TaSi2CGe2 (space group P3m1)
functional: revPBE
unit-cell volume (Z = 1): 112.7 Å³

KLiNb2O6 (space group R3m)
functional: r²SCAN
conventional cell volume (hexagonal axes, 30 atoms): 466.6 Å³

K5GdO4 (space group #59)
functional: r²SCAN
volume of the unit cell: 446.6 Å³
number of atoms in the cell: 20
volume per atom: 22.33 Å³

Sm2Ni2Zn (space group #71)
functional: GGA-PBE
cell volume: 194.2 Å³
number of formula units Z: 2

rock-salt BiSe
functional: PBE+D3(BJ)
volume of the conventional unit cell (Z = 4): 224.4 Å³

hcp Co
functional: optB86b-vdW
unit cell volume: 21.16 Å³
number of atoms in the cell: 2

Rh10GeAs4 (space group R-3m)
functional: r²SCAN
unit cell volume (hexagonal axes, Z = 3): 692.1 Å³

Ti3Os2BeGa3 (space group P-62m)
functional: r²SCAN
volume of the unit cell: 130.9 Å³
number of formula units Z: 1
volume per atom: 14.54 Å³

B4PAsBiSb (space group #6)
functional: r²SCAN
volume of the conventional unit cell (16 atoms): 254.7 Å³

V3CrO8 (space group Cmmm)
functional: GGA-PBEsol
unit-cell volume (24 atoms): 229.4 Å³

MgSn5 (space group P-6m2)
functional: MACE-MPA-0 (machine-learned potential)
cell volume V: 159.4 Å³
number of formula units Z: 1
volume per atom: 26.57 Å³

P2Te2O9 (space group Cc)
functional: r²SCAN
cell volume: 686.4 Å³
number of formula units Z: 4
volume per atom: 13.20 Å³

Co2SiGe2 (space group P-3m1)
functional: HSE
unit cell volume: 63.05 Å³
number of formula units Z: 1

CoFePd3Ni3 (space group P-4m2)
functional: GGA-PBEsol
unit cell volume (Z = 1): 97.92 Å³
volume per atom: 12.24 Å³

PbBiO2I (space group #12)
functional: HSE
unit cell volume (20 atoms): 456.6 Å³

Ti2O3 (space group #12)
functional: r²SCAN
volume of the unit cell (Z = 2): 105.1 Å³